compound	symmetry	functional	result
CdKSbBrF5	P1	PBEsol	conventional cell volume 198.8 Å³; number of formula units Z 1
SnCs2Br2Cl2	I4/mmm	r2SCAN+rVV10	conventional cell volume (Z = 2) 542.1 Å³